Computed values

Crystal; Symmetry; Case; Functional; Remark; Result
MgNi2Bi4; Cmcm; -; PBEsol+DMFT at 600 K with a fixed double counting, paramagnetic; -; "Eg (DMFT, paramagnetic) 0.0 eV; DMFT mass enhancement 1.11; DMFT-calculated electronic heat capacity coefficient per f.u. 8.2 mJ/(mol K²); maximum root-mean-square z component of the instantaneous local moment in DMFT 0.94 μB; largest long-lived local moment along one axis in paramagnetic DMFT 0.04 μB"
monoclinic gallium oxide; -; Fe_Ga–Liᵢ center; hybrid DFT (HSE06); -; "total magnetization for charge state q = +2 4 μB; total magnetization for charge state q = +1 5 μB; total magnetization for charge state q = 0 4 μB"
MoMnRhSi; F4̄3m; -; DFT (r2SCAN); -; "Mo 4d orbital occupancy per atom 5.6; mean energy of the filled molybdenum 4d states measured from the Fermi level -2.58 eV; Mn 3d orbital occupancy per atom 5.6; mean energy of the filled manganese 3d states measured from the Fermi level -2.67 eV; Rh 4d orbital occupancy per atom 8.3; mean energy of the filled rhodium 4d states measured from the Fermi level -3.32 eV"
LuPdAs; P-62m; electrons; r2SCAN + spin-orbit coupling; The undoped crystal's own electrons and holes change the coefficient by 10 μV/K or more up to 10²⁰ per cm³ at 300 K, up to 10²¹ at 600 K and up to 10²¹ at 900 K, and the second set's often at heavier doping and lower temperature too. Those values hang on the overlap, and on giving electrons and holes the same relaxation time. r2SCAN can close a real gap. HSE06 gives these bands no gap; "maximum PF/τ at room temperature 2.7 ×10¹⁰ W/(m K² s); maximum PF/τ at 600 K 10 ×10¹⁰ W/(m K² s); maximum PF/τ at 900 K 14 ×10¹⁰ W/(m K² s)"